Simulation summary

I-42m V3S(101) on P2/c ScNbO4(010) by r²SCAN+rVV10 -> minimum distance across the interface d_min 1.86 angstrom, interfacial dipole shift 0.29 eV
ordered KBr0.2Cl0.8 (space group No. 166) by HSE06 hybrid DFT -> calculated band gap 5.89 eV